First-principles data

Crystal	Space group	Functional	Result
I4In2KTl	P2/m	r2SCAN+rVV10	conduction-band effective mass along the [101] axis 0.25 m_0; m_e* along b 0.26 m_0; conduction-band effective mass along the [10−1] axis 0.74 m_0
Fr2LiPS4	Fddd	r2SCAN+rVV10	m_e* along b 0.70 m_0; electron effective mass along the a axis 0.88 m_0; electron mass parallel to the c-axis 1.5 m_0
Ba2CdO6Te	R-3	r2SCAN meta-GGA	ab-plane effective electron mass 0.29 m_0; electron mass parallel to the c-axis 0.28 m_0
CdCl3FK2	Immm	r2SCAN+rVV10	m_e* along b 0.39 m_0; electron effective mass along the a axis 0.52 m_0; electron mass parallel to the c-axis 0.59 m_0
CsGeSbBr6	P312	r2SCAN+rVV10	ab-plane effective electron mass 0.70 m_0; electron mass parallel to the c-axis 1.7 m_0
C4H16Cl2N8NiS4	I4	r2SCAN+rVV10	ab-plane effective electron mass 39 m_0
CrFe4LaO15Sr4	Cm	r2SCAN+U	m_e* along b 0.58 m_0; conduction-band effective mass along the bc-plane normal 6.0 m_0; electron mass parallel to the c-axis 29 m_0
AgAlLa2Se5	Cmc2_1	r2SCAN+rVV10	electron effective mass along the a axis 0.48 m_0; electron mass parallel to the c-axis 1.6 m_0; m_e* along b 7.0 m_0
GeLiMn2O6	P1	r2SCAN+U	effective electron mass at 12° to the a direction 0.93 m_0; m_e* at 12° from c 1.5 m_0
O4RaRe	I4_1/a	r2SCAN meta-GGA	ab-plane effective electron mass 3.7 m_0; electron mass parallel to the c-axis 18 m_0
ClHYb	P4/nmm	r2SCAN meta-GGA	ab-plane effective electron mass 0.48 m_0; electron mass parallel to the c-axis 1.1 m_0
DyK3S6Y2	C2/m	r2SCAN+rVV10	electron effective mass along the a axis 0.51 m_0; m_e* along b 0.51 m_0; effective mass of electrons along the ab-plane normal 0.72 m_0